DFT results

crystal; symmetry; system; method; remark; result
a-Hf0.46La0.39Ta0.15O1.88; -; -; r²SCAN+rVV10; a learned potential made the glass; "vibrational entropy at 300 K 2.72 k_B per atom; zero-point energy 61.8 meV/atom"
LaNi3Sn2; P-62m; -; r2SCAN; -; "energy above hull 34 meV/atom; cohesive energy 4.52 eV/atom; states at Fermi level 0.59 per eV per atom; unenhanced Sommerfeld coefficient 8.34 mJ/(mol K²); density 8.33 g/cm³; formation energy with spin-orbit coupling -0.449 eV/atom"
AgCu4As3O12; C2/c; -; r2SCAN; -; "vibrational entropy (50 K) 42 J/(mol K); vibrational entropy (100 K) 130 J/(mol K); vibrational entropy (200 K) 298 J/(mol K); vibrational entropy (298 K) 434 J/(mol K); vibrational entropy (600 K) 730 J/(mol K); vibrational entropy (1000 K) 970 J/(mol K)"
a-Nb0.5La0.35Hf0.15O2.07; -; -; r²SCAN+rVV10; a learned potential made the glass; "vibrational entropy at 300 K 2.59 k_B per atom; zero-point energy 65.2 meV/atom"
Bi2OS2; Cmc21; -; r2SCAN; -; "isochoric heat capacity (50 K) 42.5 J/(mol K); isochoric heat capacity (100 K) 76.5 J/(mol K); isochoric heat capacity (200 K) 105.5 J/(mol K); isochoric heat capacity (298 K) 115.0 J/(mol K); isochoric heat capacity (600 K) 122.0 J/(mol K); isochoric heat capacity (1000 K) 124.0 J/(mol K)"
Cu3O2H2F4; P21/c; -; r2SCAN; -; "isochoric heat capacity (50 K) 35 J/(mol K); isochoric heat capacity (100 K) 91 J/(mol K); isochoric heat capacity (200 K) 160 J/(mol K); isochoric heat capacity (298 K) 195 J/(mol K); isochoric heat capacity (600 K) 235 J/(mol K); isochoric heat capacity (1000 K) 252 J/(mol K)"
Au3PdF9; Cc; -; r2SCAN; -; "cohesive energy 2.79 eV/atom; states at Fermi level 0.07 per eV per atom; unenhanced Sommerfeld coefficient 2.2 mJ/(mol K²); density 7.11 g/cm³; formation energy with spin-orbit coupling -1.080 eV/atom"
Ir3Ni; Pm-3m; element: Ni; r²SCAN, harmonic; -; "ratio of the lowest phonon gap's upper edge to its lower (1 if there is no gap) by r2SCAN 1; zero-point energy by r2SCAN 28.2 meV per atom; vibrational entropy at 298 K by r2SCAN 138.4 J/(mol K); mean frequency of Ni's vibrations by r2SCAN 200 cm⁻¹; mean force constant of Ni by r2SCAN 141 N/m; root-mean-square displacement of Ni along one axis at 0 K by r2SCAN 0.0386 Å"